Calculated properties

At the r²SCAN level, Mg₂ZnMoO₆ (magnesium zinc molybdenum oxide) [R3, no. 146] shows a powder SHG coefficient of 8.70 pm/V, a largest second-harmonic generation d coefficient for all-parallel polarisations of 12.0 pm/V and a nonlinear optical Miller delta δ_M of 0.240 pm/V. According to phonons alone in r²SCAN, at 300 K, Zr₂Si₂AsSe [P4mm, no. 99] (spin-orbit: if heavy) has a ρ_ph(300 K) from r2SCAN with any SOC correction of 26.39 μΩ cm and an electron MFP at room temperature (r²SCAN, incl. SOC correction if any) of 11.0 nm. At the r²SCAN+rVV10 level, BaAg6Te4 [Cm] shows an energy above the convex hull of 79 meV per atom, a cohesive energy E_c of 3.22 eV atom⁻¹, a density ρ of 7.25 g/cm3 and a formation energy with SOC of -0.376 eV atom⁻¹. According to r²SCAN shifted to the HSE06 gap, LaP3O9 [C2221] has a direct optical absorption onset E_onset at 1 μm⁻¹ of 7.70 eV, a theoretical offset of the absorption onset above the band gap of 0.19 eV, a direct optical absorption onset E_onset at 10 μm⁻¹ of 8.22 eV, a linear absorption coefficient (direct transitions, 589 nm) of 0.00 per μm and a limiting efficiency of a 0.5-micrometre-thick solar cell based on the direct absorption spectrum of 0.0 %. According to HSE06+D3, SiH₃F [P2₁/c, no. 14] has an a of 4.528 Å, a lattice parameter b of 7.813 Å, a lattice constant c of 8.576 Å, a density ρ of 1.220 g/cm3, an avg. NN distance r_NN of 1.504 Å and a ∠(a, c) of the conventional cell of 115.9 °. According to r²SCAN+U and HSE06, BiVO(PO₄) [P-1, no. 2] has a vibrational frequency with the highest IR intensity of 976 cm-1, an intensity of the strongest IR band of 1438 km/mol, a sum of IR intensities of 6377 km/mol and a highest polar longitudinal optical phonon frequency of 1123 cm-1. At the HSE level, Ba₄Mn₂O₇ (barium manganese oxide) [Cmce, no. 64] shows an optical dielectric constant of 4.37, a RI of 2.09, a n_max − n_min of 0.016, a below-bandgap Fresnel reflectance of 0.125 and an optical polarizability of 26.8 Å³ per formula unit. According to r²SCAN + SOC, Na₄MgGe₂S₆ [C2, no. 5] has a magnitude of the valence-band spin splitting of 12 meV and a conduction-band spin splitting of 2 meV. At the r²SCAN level, Cu2GaAl [C2/m] shows an E_form of -0.06 eV atom⁻¹. At the r²SCAN+U level, Zn4CoO5 [P3m1] shows a largest local moment of 2.46 Bohr magnetons, a magnetisation μ_0M of 0.00 T and a min(E_non-FM) − E_FM of -46 meV per magnetic atom. According to r²SCAN, the Hf-Cu-Ga compound Hf₂CuGa₃ [Cm, no. 8] has an elastic modulus c46 of -5.4 GPa. At the r²SCAN with HSE06 band edges level, V_Cu in CuGa₃As₂Se₂ [P-4m2, no. 115] (under the most favorable growth conditions for the defect) shows a formation energy (charge 0, Fermi level at VBM) of 0.59 eV and a formation energy (charge -1, Fermi level at VBM) of 0.65 eV. At the HSE06 + SOC level, mobile electrons in Cu₂ZnSiSe₃S [Cm, no. 8] shows a (S²σ/τ)_max at room temperature of 4.0 ×10¹⁰ W/(m K² s), a (S²σ/τ)_max at T = 600 K of 15 ×10¹⁰ W/(m K² s) and a (S²σ/τ)_max at T = 900 K of 31 ×10¹⁰ W/(m K² s). When NaAlO2 (orthorhombic, Pna21) is measured, the density is 2.754 g/cm³. According to r²SCAN, NaAlO₂ (sodium aluminum oxide) [Fd-3m, no. 227] has a density ρ of 2.18 g/cm3, an energy above the convex hull of competing phases of 310 meV per atom and a cohesive energy E_c of 5.09 eV atom⁻¹. At the r²SCAN+rVV10 level, Rb2CaGeI6 [Fm-3m] shows an electron DOS effective mass of 0.90 m₀, an effective density of states in the conduction band at room temperature of 2.1e+19 cm⁻³, an energy offset of the second conduction band from the first of 0.57 eV, an effective hole mass of 2.1 m₀, a density-of-states mass m_d* for holes of 12 m₀ and a N_v at room temperature of 1e+21 cm⁻³. According to GGA-PBEsol, a slab model of the (100) surface of Co-Sn compound CoSn₂ (~13 Å thick) has a WF of 4.30 eV. At the r²SCAN level, Rb₂GeF₄ [Cmcm, no. 63] shows an energy separation between the two highest valence bands of 1.27 eV. At the MACE-MPA-0+D3(BJ) (machine-learned potential) level, In₅GaAs₄Sb₂ [C222, no. 21] shows a G_H of 19.81 GPa, a modulus of elasticity (Hill average) of 52.86 GPa, a highest zone-center phonon frequency of the computed cell of 229.9 cm-1, a Voigt-Reuss-Hill Poisson ratio ν_VRH of 0.334, a H_V (empirical estimate) of 2.992 GPa and an isotropic aggregate V_P of 3.789 km/s. According to r²SCAN+rVV10, a film of C49 zirconium disilicide (010) on simple cubic polonium(100) has an ideal work of separation of 2.28 J/m² and a shortest interatomic distance across the interface of 2.81 Å. According to r²SCAN+U+rVV10, CuS₂O₆F₂ [P-1, no. 2] has a mean atomic spin moment of copper including its induced spin density of 1 Bohr magnetons. At the r²SCAN level, the Zr-Pt-Al compound ZrPt₃Al₂ [P6₃/mmc, no. 194] shows a theoretical bandgap of 0.00 eV. According to r²SCAN+rVV10, ThNI [P4/nmm, no. 129] (at a temperature of 300 K) has a median phonon group velocity (heat-carrying modes, κ_max direction) of 1.8 km/s and a median phonon scattering time for heat-carrying modes in the direction of best heat conduction of 17 ps. At the r²SCAN+rVV10 level, RbCuAu₂S₂ (rubidium copper gold sulfide) [C2/m, no. 12] shows an E_form of -0.52 eV atom⁻¹. According to GGA-PBEsol, the Rh-Co-Al compound RhCo₂Al₃ [P4/mmm, no. 123] has a volume of 11.9 Å³/atom. According to r²SCAN, Be₁₅AlSb₅O₂₈ [R3m, no. 160] has an E_form of -2.48 eV atom⁻¹. At the r²SCAN+rVV10 level, the Ag-Sn-Bi compound Ag₃Sn₅Bi₂ [P-3m1, no. 164] shows a density ρ of 8.57 g/cm3, an energy above the convex hull of competing phases of 116 meV per atom, a cohesive energy E_c of 3.08 eV atom⁻¹ and a DOS at E_F of 0.47 per eV per atom. At the r²SCAN + SOC level, holes in the valence band of BaYSe₂F [P4/mmm, no. 123] shows a thermopower at 600 K for a doping level of 1e+18 cm⁻³ of 548 uV/K, a thermopower at 600 K for a doping level of 1e+19 cm⁻³ of 353 uV/K, a thermopower at 600 K for a doping level of 1e+20 cm⁻³ of 183 uV/K and a thermopower at 600 K for a doping level of 1e+21 cm⁻³ of 101 uV/K. According to r²SCAN+U, InCrSbO₆ [P4₂nm, no. 102] has a bulk modulus divided by modulus of rigidity of 2.56, a longitudinal speed of sound of 7.18 km/s, a shear-wave speed c_s of 3.64 km/s, an average speed of sound of 4.08 km/s, a θ_D of 542 K and a κ_ph,min of 1.6 W/m-K. At the r²SCAN level, the inner-shell 2p electrons of Si atoms in Si₂(CN₂)N₂ [Aea2, no. 41] (reference: silicon, in space group 227) shows a binding energy relative to the valence band maximum of 100.32 eV, a core-level shift of 1.53 eV, a ΔBE (initial-state contribution) of -0.27 eV and a core-hole screening contribution to the binding energy shift of 1.80 eV. According to r²SCAN+SOC, the Zr-Pt-In compound ZrPt₂In [P4₂/mmc, no. 131] has a density of states N(E) averaged over approximately E_F ± 0.4 eV of 0.580 states/eV per atom. At the r²SCAN with HSE06 band edges level, silicon(111) contacted by pentatitanium trisilicide (remark: this method failed its lab check) shows an n-type Schottky barrier of 0.32 eV and a p-type Schottky barrier of 0.80 eV. According to r²SCAN with HSE06 band edges, Coᵢ in CoSbS₃ [Pnma, no. 62] (remark: further charges may be stable) has a ZPL of the conduction-band-to-defect transition (initial charge state +2) of 0.73 eV, a relaxation energy E_rel (electron capture, initial charge +2) of 0.14 eV, a mean phonon energy of the q → q − 1 electron-capture transition with q = +2 of 28 meV, a classical activation energy for non-radiative electron capture by a centre of charge +2 of 0.65 eV, a vertical emission energy for radiative electron capture by the +2 state of 0.59 eV and a FWHM at room temperature of the luminescence from electron capture by a centre of charge +2 of 0.21 eV.